Computed values

Interstitial Be in Ta2V3C4 (C2/m) was studied in r2SCAN, where its single-atom beryllium binding energy in the host equals -2.13 eV, its effective volume of one added beryllium atom equals 8.8 Å^3 and its M_tot(host cell + one Be atom) − M_tot(host cell) equals 0.00 μB.